Calculated properties

tetragonal YbCo2Ge2 [I4/mmm] by r2SCAN meta-GGA => permittivity at 633 nm (ε1) -1.3, permittivity at 633 nm (ε2) 13
orthorhombic In2AlAs3 [Imm2], (010) slab, 18.9 Å slab by r2SCAN meta-GGA => mean distance to the nearest neighbour 2.520 Å, distance between the film's outermost nuclei 17.15 Å, shortest distance between two atoms 2.449 Å
SrSnSe3 [Pnma], at 300 K by r²SCAN+rVV10 => lattice thermal conductivity within one 100 nm grain (a) 1.1 W/(m K), lattice thermal conductivity within one 100 nm grain (b) 2.2 W/(m K), lattice thermal conductivity within one 100 nm grain (c) 0.87 W/(m K)
orthorhombic CsSrBr3 (cesium strontium bromide) [Pnma] by r2SCAN meta-GGA => r2SCAN gap without the coupling 5.37 eV
tetragonal CrRu2Zn [P4/mmm] by DFT-LDA (remark: doubtful: it includes the strain energy of another functional's geometry) => formation energy 0.05 eV/atom
tetragonal AgLiCdSiS4 [I-4] by Hartree-Fock => elastic constant C33 54.79 GPa, elastic constant C44 23.68 GPa, Poisson's ratio (Hill average) 0.295, longitudinal speed of sound in a polycrystal 4.621 km/s, transverse speed of sound in a polycrystal 2.493 km/s, elastic Debye temperature 289.0 K
Y3VO5(OH)3 [P21/m] by HSE06 hybrid DFT => calculated least direct gap 3.62 eV
InAlS2 [C2/m] by DFT (PBEsol) => calculated band gap 0.00 eV
tetragonal Ga3BP4 [I-42m], at 3 gigapascals by r2SCAN meta-GGA => hole mass (harmonic mean over directions) 0.263 m_e
orthorhombic TaMoAs2 [Imm2], under biaxial strain of +2% in the (100) plane by rSCAN => volume 17.1 Å³/atom
half-Heusler ScPtSb, carbon replacing antimony, growth conditions giving the lowest defect formation energy by r²SCAN with HSE06 band edges => formation energy with Fermi level at valence band top (charge +1) 5.39 eV, formation energy with Fermi level at valence band top (charge 0) 4.84 eV, formation energy with Fermi level at valence band top (charge -1) 4.86 eV
tetragonal K2AgNpO6 [I4/mmm] by r2SCAN meta-GGA => hole mass (in the ab plane) 2.0 m_e, hole mass (along c) 1.7 m_e
orthorhombic TlFeBr3 [Pnma] by r²SCAN+U+rVV10 => energy above hull 0.0 meV/atom, density 6.03 g/cm³, formation energy with spin-orbit coupling -0.869 eV/atom
Rb3TbHo2O6 [C2/m] by r2SCAN meta-GGA => electrons per atom (filled shells, O 2p) 5.1, band centre from the valence band top (filled shells, O 2p) -1.06 eV
monoclinic K2CaTiS4 [P2/m] by BEEF-vdW => transverse speed of sound in a polycrystal 3.308 km/s, elastic Debye temperature 376.6 K
CdHgSe2 [P-4m2] by PET-MAD-S 1.6 (machine-learned potential) => volume 29.3 Å³/atom
rhombohedral La2Pd6P [R-3m] by r2SCAN meta-GGA => elastic constant (C11) 162 GPa, elastic constant (C12) 92.5 GPa, elastic constant (C13) 114 GPa, elastic constant (C33) 169 GPa, elastic constant (C44) 26.3 GPa, elastic constant (C14) -1.3 GPa
rhombohedral CaMgAsI [R-3m] by HSE06 hybrid DFT => calculated least direct gap 3.23 eV, calculated band gap with spin-orbit coupling 2.38 eV, calculated least direct gap with spin-orbit coupling 3.13 eV
tetragonal Ti4NbGe3 [I4/mcm] by DFT (PBEsol) => bulk modulus 151 GPa
hexagonal NiTi2Te5 [P63/mmc] by r²SCAN+rVV10 => formation energy -0.54 eV/atom
cubic ZrSb [P213] by PBEsol + spin-orbit coupling => superconducting temperature at other mu star (0.10) 0.00 K, superconducting temperature at other mu star (0.16) 0.00 K
monoclinic FeNi4Al [C2/m], (100) slab, 3.8 Å slab by PBEsol+DMFT => largest lasting moment of a d shell in the paramagnet 2.333 μB, largest instantaneous moment of a d shell 2.608 μB
Na2PbPa2O7 [Imm2] by r²SCAN shifted to the HSE06 gap + spin-orbit coupling => refractive index at 589 nm (along a) 1.99, refractive index at 589 nm (along b) 2.05, refractive index at 589 nm (along c) 2.03
rhombohedral K2Pb(OH)6 (potassium hexahydroxoplumbate(IV)) [R-3], at T = 300 K by r2SCAN meta-GGA => lattice thermal conductivity 2.0 W/(m K), isotopically pure lattice thermal conductivity 2.0 W/(m K), lattice thermal conductivity in 100 nm grains 1.7 W/(m K), lattice thermal diffusivity 0.86 mm²/s, isochoric heat capacity 2.30 MJ/(m³ K)
amorphous Hf0.53Y0.47O1.51N0.17 by r²SCAN+rVV10 (remark: a learned potential made the glass) => electronic dielectric constant 4.41, static dielectric constant 21.6
orthorhombic Y2O2S (yttrium oxysulfide) [Immm] by r2SCAN meta-GGA => electron mass (along a) 0.38 m_e, electron mass (along b) 0.80 m_e, electron mass (along c) 1.5 m_e
triclinic C11H8AgN5O3 [P-1] by r²SCAN+rVV10 => electrons per atom (filled shells, Ag 4d) 9.9, band centre from the valence band top (filled shells, Ag 4d) -1.70 eV, electrons per atom (filled shells, C 2p) 2.7, band centre from the valence band top (filled shells, C 2p) -5.41 eV, electrons per atom (filled shells, O 2p) 4.5, band centre from the valence band top (filled shells, O 2p) -3.65 eV
Li4GdBiO6 [C2] by r2SCAN meta-GGA => site moments (Gd) 6.84 μB
tetragonal BaMg4Ga2Si [P4/mmm] by HSE06 hybrid DFT => formation energy -0.28 eV/atom
monoclinic Cu3GaAl2Se6 [C2] by GAM => calculated widest gap near the Fermi level 1.024 eV, calculated gap between filled and empty levels 1.024 eV
triclinic CrSiTeO7 [P-1] by r²SCAN+rVV10 => volume 12.4 Å³/atom
monoclinic BaMgCoF6 [C2/c] by r²SCAN+U => elastic constant (C44) 33.0 GPa, elastic constant (C55) 32.5 GPa, elastic constant (C66) 24.3 GPa, elastic constant (C15) 13.8 GPa, elastic constant (C25) -14.1 GPa, elastic constant (C35) -0.8 GPa